Calculated properties

We ran HSE06+SOC on valence-band holes in metamunirite (VNaO<sub>3</sub>) (remark: The holes are so heavy that they may hop rather than move in bands, which the calculation assumes) and found that its thermoelectric power at 900 K and a carrier density of 1e+18 cm⁻³ is 904 uV/K, its thermoelectric power at 900 K and a carrier density of 1e+19 cm⁻³ is 705 uV/K, its thermoelectric power at 900 K and a carrier density of 1e+20 cm⁻³ is 507 uV/K and its thermoelectric power at 900 K and a carrier density of 1e+21 cm⁻³ is 309 uV/K.

We ran r2SCAN+SOC on valence-band holes in monoclinic Li<sub>2</sub>P<sub>2</sub>S<sub>6</sub> (space group C2/m) and found that its thermoelectric power at 900 K and a carrier density of 1e+18 cm⁻³ is 762 uV/K, its thermoelectric power at 900 K and a carrier density of 1e+19 cm⁻³ is 564 uV/K, its thermoelectric power at 900 K and a carrier density of 1e+20 cm⁻³ is 367 uV/K and its thermoelectric power at 900 K and a carrier density of 1e+21 cm⁻³ is 182 uV/K.

When conduction-band electrons in orthorhombic V<sub>2</sub>O<sub>5</sub> (vanadium oxide) (space group Cmcm) is calculated with HSE06+SOC, the thermoelectric power at 900 K and a carrier density of 1e+18 cm⁻³ is -800 uV/K, the thermoelectric power at 900 K and a carrier density of 1e+19 cm⁻³ is -602 uV/K, the thermoelectric power at 900 K and a carrier density of 1e+20 cm⁻³ is -403 uV/K and the thermoelectric power at 900 K and a carrier density of 1e+21 cm⁻³ is -206 uV/K.

We ran HSE06+SOC on conduction-band electrons in orthorhombic Ba<sub>5</sub>Sb<sub>4</sub> (barium antimonide) (space group Cmce) and found that its thermoelectric power at 900 K and a carrier density of 1e+18 cm⁻³ is 63 uV/K, its thermoelectric power at 900 K and a carrier density of 1e+19 cm⁻³ is -294 uV/K, its thermoelectric power at 900 K and a carrier density of 1e+20 cm⁻³ is -365 uV/K and its thermoelectric power at 900 K and a carrier density of 1e+21 cm⁻³ is -166 uV/K.

We ran r2SCAN+SOC on valence-band holes in triclinic Bi<sub>4</sub>O<sub>7</sub> (bismuth oxide) (space group P-1) (remark: The undoped crystal's own electrons and holes change the coefficient by 10 μV/K or more up to 10¹⁸ per cm³ at 900 K, and the second set's often at heavier doping and lower temperature too. Those values hang on the gap, and on giving electrons and holes the same relaxation time. r2SCAN usually makes a gap too narrow. HSE06 gives these bands a gap of 2.14 eV) and found that its thermoelectric power at 900 K and a carrier density of 1e+18 cm⁻³ is 764 uV/K, its thermoelectric power at 900 K and a carrier density of 1e+19 cm⁻³ is 587 uV/K, its thermoelectric power at 900 K and a carrier density of 1e+20 cm⁻³ is 388 uV/K and its thermoelectric power at 900 K and a carrier density of 1e+21 cm⁻³ is 188 uV/K.

We ran HSE06+SOC on conduction-band electrons in tetragonal Zn<sub>2</sub>AgBO<sub>4</sub> (space group I-42m) and found that its thermoelectric power at 900 K and a carrier density of 1e+18 cm⁻³ is -496 uV/K, its thermoelectric power at 900 K and a carrier density of 1e+19 cm⁻³ is -300 uV/K and its thermoelectric power at 900 K and a carrier density of 1e+20 cm⁻³ is -127 uV/K.

When valence-band holes in orthorhombic Sr<sub>4</sub>RhNbO<sub>8</sub> (strontium rhodium niobium oxide) (space group Cmmm) is calculated with HSE06+SOC, the thermoelectric power at 900 K and a carrier density of 1e+18 cm⁻³ is 778 uV/K, the thermoelectric power at 900 K and a carrier density of 1e+19 cm⁻³ is 579 uV/K, the thermoelectric power at 900 K and a carrier density of 1e+20 cm⁻³ is 381 uV/K and the thermoelectric power at 900 K and a carrier density of 1e+21 cm⁻³ is 185 uV/K.

We ran r2SCAN+SOC on valence-band holes in triclinic SnAu<sub>2</sub>BaSeS<sub>3</sub> (space group P1) (remark: The undoped crystal's own electrons and holes change the coefficient by 10 μV/K or more up to 10¹⁸ per cm³ at 900 K, and the second set's often at heavier doping and lower temperature too. Those values hang on the gap, and on giving electrons and holes the same relaxation time. r2SCAN usually makes a gap too narrow. HSE06 gives these bands a gap of 1.42 eV) and found that its thermoelectric power at 900 K and a carrier density of 1e+18 cm⁻³ is 560 uV/K, its thermoelectric power at 900 K and a carrier density of 1e+19 cm⁻³ is 389 uV/K, its thermoelectric power at 900 K and a carrier density of 1e+20 cm⁻³ is 199 uV/K and its thermoelectric power at 900 K and a carrier density of 1e+21 cm⁻³ is 56 uV/K.